| Crystal | Space group | Theory | Result |
|---|---|---|---|
| Zn₂GeSiSb₃P | P1, triclinic | PBEsol | unit cell volume 201.5 Å³; number of formula units Z 1; volume per atom 25.19 Å³ |
| Ba₄SbSe₂Br | I4/mmm, tetragonal | HSE06 | unit cell volume (16 atoms) 627.6 Å³ |
| GaAgZr₂ | P4/mmm, tetragonal | HSE06 | unit-cell volume (4 atoms) 76.63 Å³ |
| InLiS | P4/nmm, tetragonal | r²SCAN+rVV10 | conventional cell volume (6 atoms) 124.0 Å³ |
| Zr3Sn | P63/mmc | PBEsol | conventional cell volume (Z = 2) 172.1 Å³; volume per atom 21.51 Å³ |
| LaNiRhIn | Pmma | r²SCAN | unit-cell volume (8 atoms) 163.1 Å³ |
| VAuF₆ | R3̄, rhombohedral | r²SCAN | cell volume V (hexagonal axes) 328.1 Å³; number of formula units Z 3; volume per atom 13.67 Å³ |
| InSO₃H | P1̄, triclinic | PBEsol | cell volume V 152.6 Å³; number of atoms in the cell 12 |
| hexagonal Bi₂Ge₂Te₅ | P3̄m1, trigonal | rev-vdW-DF2 | conventional cell volume 281.2 Å³; number of formula units Z 1 |
| Sc2Y | R-3m | PET-MAD-S 1.6 (machine-learned potential) | volume of the conventional unit cell (hexagonal axes, Z = 3) 250.5 Å³ |
| rhombohedral perovskite AlBiO₃ | - | SevenNet-0 (machine-learned potential) | volume of the conventional unit cell (hexagonal axes) 340.2 Å³; number of formula units Z 6 |
| Hg₃Y₄F₁₈ | I4̄3m, cubic | r²SCAN | volume of the conventional unit cell 621.0 Å³; number of atoms in the cell 50 |
| Y2BiRuO8 | Cmmm | r²SCAN | unit cell volume 327.4 Å³; number of formula units Z 2; volume per atom 13.64 Å³ |
| MoW₄Ta | Pm, monoclinic | PET-OMAD-S (machine-learned potential) | unit cell volume (Z = 1) 95.48 Å³ |
| Pb₃SeTe₂ | I4/mmm, tetragonal | PET-OMAD-S (machine-learned potential) | conventional cell volume 382.3 Å³; number of atoms in the cell 12 |
| MoTi₃Si₂ | Cmmm, orthorhombic | SevenNet-l3i5 (machine-learned potential) | volume of the unit cell 181.1 Å³; number of formula units Z 2 |